Q: What does r2SCAN meta-GGA give for orthorhombic LiIrB (Fddd) (remark: metallic, and in good metals electrons carry most of the heat)?
A: The K/G is 2.32, the longitudinal elastic wave velocity (v$_l$) is 5.37 km/s, the transverse sound velocity is 2.81 km/s, the average speed of sound is 3.14 km/s, the Debye temp. is 406 K and the κ$_{min}$ is 1.1 W/mK.

Q: What does r2SCAN+U give for monoclinic SrMn$_3$O$_6$ (Cc)?
A: The zz component of the Sr electric-field-gradient tensor in its principal axis system is -11.2 ×10²¹ V/m², the quadrupole asymmetry parameter for strontium is 0.41, the absolute value of eQV_zz/h at the strontium nucleus is 82.4 MHz and the highest ν$_{NQR}$(Sr) is 13.6 MHz.

Q: What does r2SCAN meta-GGA give for orthorhombic Si$_2$CSn (Fmm2) (-1.5% biaxial strain in the (010) plane)?
A: The strain energy is 6.023 meV atom⁻¹ and the mean in-plane stress (negative in compression) is -3.526 GPa.

Task: estimate the r2SCAN with HSE06 band edges result for Fe$_3$Ga/6H-SiC(0001) (remark: this method failed its lab check).
Answer: Schottky barrier height for electrons 1.42 eV and Schottky barrier height for holes 1.49 eV

Q: What does r2SCAN+U shifted to the HSE06 gap give for monoclinic KCe$_2$NbO$_6$ (C2/m)?
A: The refractive index extrapolated to infinite wavelength is 1.97, the electronic contribution to the dielectric constant is 3.90, the RI at 589 nm is 2.03, the optical anisotropy Δn in the long-wavelength limit is 0.017, the Δn(589 nm) is 0.030 and the Abbe coefficient is 19.

Task: estimate the r2SCAN meta-GGA result for tetragonal BaPt$_2$Sn$_2$ (P4/nmm).
Answer: hyperbolic bandwidth 0.00 eV and mean interband ε″ (800–2500 nm) 36

Q: What does PET-OMat-S (machine-learned potential) give for monoclinic Ba$_4$Pt (P2/m)?
A: The minimum optical phonon frequency ω$_{min}$ at the Γ point (imaginary modes negative) is 35.39 cm⁻¹.

Task: estimate the r2SCAN meta-GGA result for MgZrNi2Sb2 (I-42d) (at 600 K).
Answer: intragrain lattice thermal conductivity along a for a grain size of 100 nm 3.1 W/mK, κ$_L$ along b in a single 100 nm grain 3.1 W/mK and lattice thermal conductivity κ$_L$ of an individual 100 nm crystallite along the c axis 2.9 W/mK

Q: What does r2SCAN meta-GGA give for MnPtZn4 (P21/m)?
A: The Zn–Zn nearest-neighbor distance is 2.46 Å and the Mn–Pt nearest-neighbor distance is 2.66 Å.

Q: What does r2SCAN meta-GGA give for the (011) surface plane of orthorhombic TiFe$_6$Al$_6$ (Immm) (2 Fe termination above 2 Al)?
A: The work function Φ is 4.04 eV.

Task: estimate the SevenNet-0 (machine-learned potential) result for C15 Ni$_2$Gd.
Answer: ΔE$_f$ -0.40 eV per atom

Task: estimate the r2SCAN meta-GGA result for CrFe5 (C2/m).
Answer: Fe–Fe nearest-neighbor distance 2.46 Å and Cr–Fe nearest-neighbor distance 2.50 Å

Q: What does r2SCAN meta-GGA give for the (10$\bar{1}$1) surface plane of hexagonal Zr$_5$MnSb$_3$ (P$\bar{6}$2m) (Zr termination above Sb and, on the other side, Zr termination above Mn)?
A: The avg. surface energy γ$_s$ is 1.39 J/m2 and the directionally averaged mean tensile surface stress f is 1.7 N/m.

Q: What does BEEF-vdW give for the (10$\bar{1}$0) surface plane of hexagonal VMoSi (P$\bar{6}$2m) (23.0 Å film)?
A: The work function Φ is 4.74 eV.

Task: estimate the r2SCAN with HSE06 band edges result for As at the O position in β-gallia (C2/m) (site 4i at 0.5 0 0.76) (remark: further charges may be stable).
Answer: number of unpaired electrons in the +3 charge state 0.00, number of unpaired electrons in the +1 charge state 0.00, number of unpaired electrons in the 0 charge state 1 and number of unpaired electrons in the -1 charge state 0.00

Q: What does r2SCAN+rVV10 with HSE06 band edges give for a K$_2$Pt(111)/SnO(001) stack?
A: The hole barrier from the film into the substrate is 0.38 eV and the electron barrier from the substrate into the film is 1.96 eV.